First-principles data

Calculations on Cl$_{4}$F$_{2}$TcTl$_{2}$ (No. 12) with r2SCAN+rVV10 yield an asymptotic Curie temperature of -38 K.
With r²SCAN, we obtain for TaCrMn (Imma) (remark: With all its spins parallel, the crystal lies 7.5 meV per spin above this order in r2SCAN, which is far less than in the model. So its spins don't follow the model, and none of these values can be relied on) an asymptotic Curie temperature of 404 K.
Calculations on Ba$_{2}$GdMoO$_{6}$ (No. 12) with r2SCAN+U yield an asymptotic Curie temperature of -3.6 K.
With r2SCAN+U, we obtain for CrO$_{6}$Sr$_{2}$Ta (No. 225) an asymptotic Curie temperature of -150 K.
Calculations on NbSnV$_{2}$ (No. 40) with r²SCAN yield an asymptotic Curie temperature of -469 K.
With r2SCAN+U, we obtain for F$_{6}$MoNaRb$_{2}$ (No. 225) an asymptotic Curie temperature of -1.4 K.
With r2SCAN+rVV10, we obtain for Mg$_{4}$MnSe$_{5}$ (No. 82) an asymptotic Curie temperature of -2.4 K.
With r²SCAN, we obtain for CaIrO$_{6}$Zr (No. 163) an asymptotic Curie temperature of -170 K.
Calculations on Hg$_{3}$Ni$_{3}$O$_{8}$Pd (No. 12) with r2SCAN+U yield an asymptotic Curie temperature of -54 K.
With r2SCAN+U, we obtain for CFeKO$_{7}$P (No. 4) an asymptotic Curie temperature of -71 K.
With r2SCAN+U, we obtain for MnP2O7 (P-1) (remark: Some of its fitted couplings may be false, so none of these values can be relied on) an asymptotic Curie temperature of -8.4 K.
With r²SCAN, we obtain for AlCr$_{6}$Si (No. 200) (remark: With all its spins parallel, the crystal lies 41 meV per spin above this order in r2SCAN, which is far less than in the model. So its spins don't follow the model, and none of these values can be relied on) an asymptotic Curie temperature of -3370 K.
Calculations on NH4CuPO4·H2O (Pmn21) with r2SCAN+U+rVV10 yield an asymptotic Curie temperature of 3.5 K.
With r²SCAN, we obtain for CrRu$_{2}$Zn (No. 123) an asymptotic Curie temperature of 487 K.
Calculations on Mn$_{2}$O$_{7}$Si$_{2}$ (No. 63) with r2SCAN+U yield an asymptotic Curie temperature of 57 K.
With r2SCAN+U+rVV10, we obtain for Br$_{6}$MnNaTl (No. 149) an asymptotic Curie temperature of -68 K.